Simulation summary

r2SCAN+rVV10 gives Pm-3m RuAl(110) on Ia-3d Gd3Ga5O12(110) (remark: this method failed a lab check: work of separation) a work of separation W_sep of 2.06 J/m2.
PBEsol gives CdMgHg2S3Se [Pm] a ΔEf of -0.57 eV/atom.
MACE-MPA-0 (machine-learned potential) gives LiLuC2O6 [R-3] (+2.4% uniaxial strain along [0001], other dimensions held) a total energy per atom referenced to zero strain of 1.738 meV per atom and a σ_uniaxial (tensile > 0) of 2.128 GPa.
r²SCAN predicts that Ag7In2Ga2 [C2/m] has a density of states at the Fermi level of 0.30 per eV per atom.
r²SCAN gives IrAgKF6 [P312] a K 3p electron count per atom (filled states) of 6.0, a K 3p-band center vs. VBM (occupied states) of -11.97 eV, an Ag 4d electron count per atom (filled states) of 9.9, an Ag 4d-band center vs. VBM (occupied states) of -1.22 eV, an Ir 5d electron count per atom (filled states) of 6.4 and an Ir 5d-band center vs. VBM (occupied states) of -3.30 eV.
PBEsol predicts that a magnesium substitutional on sodium (MgNa) (site 1 of 2) in Na2KSbCl6 [R3] (on 1 of 8 sublattice sites) has a lattice parameter a of 7.111 angstrom, a cell length c of 19.01 angstrom, an avg. dopant–NN distance (6 neighbors) of 2.518 angstrom and a per-atom volume change ΔV/V0 of -1.322 %.
HSE06+BSE gives MoLu2O6 [I-42m] (remark: doubtful) an EB of the lowest-lying direct exciton of 1.592 eV, an EX (lowest bright state) of 4.269 eV and a BSE refractive index at 589 nm of 2.051.
r²SCAN gives Sn4PdNi3Sr2 [P-4m2] a density of states at the Fermi level of 0.55 per eV per atom.
r²SCAN predicts that Cu6La6O17 [C2/m] has a density of states at the Fermi level of 0.14 per eV per atom.
r2SCAN+rVV10 predicts that La4Bi2Te [I-42d] has a volume of 33.1 Å3/atom.
BLYP gives Ti2WTaC4 [P3m1] (with the lattice vectors of TaWMo2C4) a near-Fermi-level density of states (DOS, window half-width ≈ 0.2 eV) of 0.566 states/eV per atom.
PBEsol gives Al2BP2As [P3m1] (remark: doubtful) a static dielectric constant ε0 of 11.3.